Simulation summary

Within SOGGA, Mg2WRh3 (#123) is found to have a volume of 15 Å³ per atom.
Within MACE-MPA-0 (machine-learned potential), Ta4Au (I4/m) is found to have a volume of 18 Å³ per atom.